Calculated properties

Formula & Symmetry & Case & Method & Remark & Result \\
\hline
cubic ordered Ga0.875Al0.125As & F-43m, no. 216 & - & HSE06 with spin–orbit coupling & - & undoped Seebeck coefficient with scattering by density of states (900 K) -767 μV/K \\
cubic YPdAu4 & F-43m, no. 216 & - & DFT-r2SCAN & - & density of states within about 0.2 eV of the Fermi level 0.531 states/eV per atom; energy relative to the R3m structure 61.53 meV/atom \\
hexagonal ThGa2 & P6/mmm, no. 191 & - & DFT-r2SCAN & - & width of hyperbolic range 0.00 eV; mean interband ε2 from 800 to 2500 nm 37 \\
monoclinic TiS3 & P21/m, no. 11 & S-site As, on the 2e position, fractional coordinates 0.03, 0.25, 0.82 & r2SCAN+rVV10 with HSE06 band edges & further charges may be stable & zero phonon line (hole capture at charge -1) 0.61 eV; relaxation energy (hole capture at charge -1) 0.20 eV; mean phonon energy (hole capture at charge -1) 31 meV; lower bound on the Huang Rhys factor (hole capture at charge -1) 6.3; classical barrier to nonradiative capture (hole capture at charge -1) 0.21 eV; emission peak if radiative (hole capture at charge -1) 0.41 eV \\
HfZrO4 & Cmmm & N on O's site, site 4g at 0.3 0 0 & DFT-HSE06 & - & emission width at 300 K (electron capture at charge 0) 0.71 eV \\
Y2HfNi9 & R-3m & - & DFT-r2SCAN & - & states at the Fermi level per eV per atom of its element (Y 4d) 0.36; states at the Fermi level per eV per atom of its element (Hf 5d) 0.59; states at the Fermi level per eV per atom of its element (Ni 3d) 0.84 \\
Sr5Ga2IF & I4/mcm & - & a learned potential, on a structure that the potential relaxed and DFT didn't & - & volume by a learned potential, on a structure that it relaxed and DFT didn't 31.93 Å³ per atom; formation energy by a learned potential, on a structure that it relaxed and DFT didn't -1.181 eV per atom; energy above rivals by a learned potential, on a structure that it relaxed and DFT didn't 75 meV per atom \\
AlB2-type MgB2 & - & uniaxial strain ε = -3% along [11-20] & DFT-PBEsol & - & density of states within about 0.2 eV of the Fermi level 0.227 states/eV per atom; mean Fermi velocity 8.536 10⁵ m/s; uniaxial stress, positive in tension -12.18 GPa \\
NiMnO2F2 & P2/c & at 600 K & r2SCAN+U & - & median free path (heat carriers) 16 nm; median speed (heat carriers) 3.6 km/s; median lifetime (heat carriers) 4.0 ps \\
Cu3MnO6 & Cmmm & - & r2SCAN+U & - & reflectance (450 nm) 40 %; reflectance (550 nm) 38 %; reflectance (633 nm) 37 %; reflectance (650 nm) 37 % \\
monoclinic Sr2CoPN & P21/m, no. 11 & - & r2SCAN and HSE06 & - & electronic permittivity 8.15; ionic permittivity 8.84; refractive index 2.85; birefringence 1.030; reflectance below the gap 0.231; electronic polarisability 17.7 Å³ per formula unit \\
tetragonal Al4NbC5 & I4/m, no. 87 & at the lattice parameters of Hf4NbC5 & DFT-r2SCAN & - & mean distance to the nearest neighbour 2.263 Å; mean distance from the Al site to its 6 nearest neighbours 2.306 Å \\
trigonal SrCd2Sb2 & P-3m1, no. 164 & holes in the valence band & r2SCAN with spin–orbit coupling & The undoped crystal's own electrons and holes change the coefficient by 10 μV/K or more up to 10¹⁸ per cm³ at 300 K, up to 10¹⁹ at 600 K and up to 10¹⁹ at 900 K, and the second set's often at heavier doping and lower temperature too. Those values, of which some even have their sign reversed, hang on the gap, and on giving electrons and holes the same relaxation time. r2SCAN usually makes a gap too narrow. HSE06 gives these bands a gap of 0.40 eV & Seebeck coefficient at 900 K (doping 1e+18 per cm³) -83 μV/K; Seebeck coefficient at 900 K (doping 1e+19 per cm³) 32 μV/K; Seebeck coefficient at 900 K (doping 1e+20 per cm³) 170 μV/K \\
Rh2TiGe & I4/mmm & - & DFT-r2SCAN & - & mean Bader charge (Rh) -0.75 e; mean Bader charge (Ti) 1.49 e; mean Bader charge (Ge) 0.00 e \\
hexagonal Bi2Si3O9 & P63/m, no. 176 & for T = 300 K & DFT-r2SCAN & - & lattice thermal conductivity (a) 2.8 W/(m K); lattice thermal conductivity (b) 2.8 W/(m K); lattice thermal conductivity (c) 2.5 W/(m K) \\
monoclinic NbTi5C6 & P2/m, no. 10 & C-site O (site 2 of 4), 1-in-24 replacement & DFT-PBEsol & - & substitution energy -4.11 eV \\
tetragonal LaPtGa2Si & I4mm, no. 107 & - & DFT-r2SCAN & - & energy of formation -0.93 eV per atom \\
Mg3PN & P4/mbm & holes & HSE06 with spin–orbit coupling & - & highest power factor over relaxation time (300 K) 6.7 ×10¹⁰ W/(m K² s); highest power factor over relaxation time (600 K) 19 ×10¹⁰ W/(m K² s); highest power factor over relaxation time (900 K) 46 ×10¹⁰ W/(m K² s) \\
orthorhombic ScSe3 & Cmcm, no. 63 & - & optB86b-vdW & - & barrier to sliding 2.71 meV/Å² \\
rhombohedral TaMo6 & R-3m, no. 166 & - & DFT-PBEsol & - & lowest optical phonon at the zone centre (negative if imaginary) 156.6 cm⁻¹ \\
orthorhombic K2CuAs & Cmcm, no. 63 & - & r2SCAN+rVV10 & - & mean Bader charge (K) 0.74 e; mean Bader charge (Cu) -0.16 e; mean Bader charge (As) -1.32 e \\
monoclinic Co2Ge3O8 & C2/m, no. 12 & - & r2SCAN+U & - & elastic constant (C44) 91.5 GPa; elastic constant (C55) 50.3 GPa; elastic constant (C66) 30.4 GPa; elastic constant (C15) 32.4 GPa; elastic constant (C25) -10.6 GPa; elastic constant (C35) -48.0 GPa \\
cubic CrRhZnGa & F-43m, no. 216 & - & DFT-r2SCAN & - & reflectance (450 nm) 46 %; reflectance (550 nm) 48 %; reflectance (633 nm) 45 %; reflectance (650 nm) 44 % \\
tetragonal Hf2ZrMoO8 & P-42m, no. 111 & - & LAK & doubtful & mean electron mass 1.01 electron masses \\
cubic Yb (100)/tetragonal Pt2Si (100) stack & - & - & r2SCAN+rVV10 & - & work of separation 3.35 J/m²; shortest distance across 2.73 Å; contact potential -2.60 eV \\
monoclinic PtF5 & C2/c, no. 15 & - & r2SCAN+rVV10 & - & elastic constant (C44) 10.9 GPa; elastic constant (C55) 26.5 GPa; elastic constant (C66) 12.4 GPa; elastic constant (C15) -5.6 GPa; elastic constant (C25) -1.4 GPa; elastic constant (C35) -28.4 GPa \\
ZnWO4 & P2/c & Li on Zn's site, in the growth that favours it most & r2SCAN with HSE06 band edges & - & formation energy with Fermi level at valence band top (charge +1) 1.93 eV; formation energy with Fermi level at valence band top (charge 0) 1.93 eV; formation energy with Fermi level at valence band top (charge -1) 2.59 eV \\
monoclinic WMo2S3Se3 & Cm, no. 8 & - & DFT (LDA) & doubtful: it includes the strain energy of another functional's geometry & energy of formation -0.88 eV per atom \\
tetragonal Cu2AlBSe4 & I-4, no. 82 & - & DFT-r2SCAN & - & volume 19.2 Å³ per atom \\
CsLu7S11 & Cmce & on the r2SCAN+rVV10 structure & B3LYP & - & theoretical band gap 3.21 eV \\
c-Zr3N4 & I-43d, no. 220 & N-site vacancy & r2SCAN with HSE06 band edges & further charges may be stable & emission width at 300 K (electron capture at charge +3) 0.41 eV \\
tetragonal Nb2RuPtSn2 & I-42d, no. 122 & - & DFT-r2SCAN & - & rms displacement along one axis at 0 K (Nb) 0.033 Å; rms displacement along one axis at 0 K (Ru) 0.032 Å; rms displacement along one axis at 0 K (Pt) 0.028 Å; rms displacement along one axis at 0 K (Sn) 0.033 Å \\